Calculated properties

At the r2SCAN+SOC level, CsK2RbAu2P2 (Pm) shows a unit cell volume of 247.0 Å³, a number of formula units Z of 1 and a volume per atom of 30.88 Å³.

According to MACE-MPA-0 (machine-learned potential), WMoSi3C5 (R3m, rhombohedral) has a unit cell volume (hexagonal axes) of 341.9 Å³ and a number of atoms in the cell of 30.

At the DFT-LDA level, the indium aluminum phosphide InAl3P4 (Pm, monoclinic) shows a unit cell volume of 169.0 Å³, a number of formula units Z of 1 and a volume per atom of 21.12 Å³.

At the DFT (PBEsol) level, the scandium zirconium phosphide ScZrP2 (C2/m, monoclinic) shows a unit cell volume of 143.5 Å³ and a number of formula units Z of 2.

At the r2SCAN meta-GGA level, intermetallic Ru3Ni2Al5 (P2/m, monoclinic) shows a cell volume (Z = 1) of 127.1 Å³.

At the rigid-ion Morse (force field) level, the magnesium zinc oxide MgZn2O3 (P-3m1, trigonal) shows a volume of the conventional unit cell (Z = 1) of 55.24 Å³.

According to DFT (PBEsol), the strontium zirconium manganese oxide Sr2ZrMnO6 (P4/mmm, tetragonal) has a unit cell volume of 126.0 Å³ and a number of atoms in the cell of 10.

At the r2SCAN meta-GGA level, Pd2SeBr2 (I-4m2) shows a unit-cell volume (Z = 2) of 254.8 Å³.

At the rVV10 level, C2N4O4Te3 (C2/c, monoclinic) shows a unit-cell volume of 899.1 Å³, a number of atoms in the cell of 52 and a volume per atom of 17.29 Å³.

At the PBE+D3 level, the rubidium copper telluride RbCuTe (P4/nmm, tetragonal) shows a volume of the conventional unit cell (6 atoms) of 176.1 Å³ and a volume per atom of 29.35 Å³.

At the DFT (PBEsol) level, ZnPb3 (P63/mmc) shows a unit-cell volume of 214.2 Å³, a number of formula units Z of 2 and a volume per atom of 26.77 Å³.

At the r2SCAN meta-GGA level, the cesium cadmium tin telluride Cs2CdSnTe4 (I-4, tetragonal) shows a unit cell volume (16 atoms) of 709.9 Å³.

According to DFT-LDA, the lithium mercury telluride Li2HgTe2 (I4/mmm, tetragonal) has a unit cell volume of 275.7 Å³, a number of atoms in the cell of 10 and a volume per atom of 27.57 Å³.

According to r2SCAN+D3(BJ), the gallium aluminum nitride GaAlN2 (P-3m1, trigonal) has a conventional cell volume of 83.00 Å³ and a number of formula units Z of 2.

According to r2SCAN+rVV10, intermetallic Sc3Ru2Pt (Cmmm, orthorhombic) has a volume of the conventional unit cell of 197.4 Å³ and a number of formula units Z of 2.

At the DFT (PBE) level, Hf3Ti4N7 (Immm) shows a cell volume V of 296.6 Å³ and a number of formula units Z of 2.

According to GFN1-xTB (tight binding), Sn3Ge7 (R3m) has a volume of the conventional unit cell (hexagonal axes, 30 atoms) of 801.7 Å³.

According to r2SCAN meta-GGA, Cr2IrN (P-3m1) has a unit cell volume of 43.92 Å³, a number of formula units Z of 1 and a volume per atom of 10.98 Å³.

According to SCAN, the francium magnesium zinc iodide Fr2MgZnI6 (P-3m1, trigonal) has a cell volume V (10 atoms) of 414.0 Å³ and a volume per atom of 41.40 Å³.

According to r2SCAN+rVV10, Ba2HfTe4 (Pbam) has a cell volume V of 526.7 Å³, a number of atoms in the cell of 14 and a volume per atom of 37.62 Å³.

According to r2SCAN meta-GGA, the scandium tungsten boride ScW4B (Pmmn, orthorhombic) has a cell volume (72 atoms) of 1095 Å³ and a volume per atom of 15.21 Å³.

At the optB88-vdW level, KLi2BN2 (I4/mmm, tetragonal) shows a unit cell volume (Z = 2) of 143.1 Å³ and a volume per atom of 11.92 Å³.

According to vdW-DF-cx, InSbTe4 (C2/m, monoclinic) has a unit-cell volume of 841.4 Å³ and a number of formula units Z of 4.

According to DFT (PBEsol), intermetallic Ti5Cd2 (C2/m, monoclinic) has a conventional cell volume of 242.0 Å³, a number of formula units Z of 2 and a volume per atom of 17.28 Å³.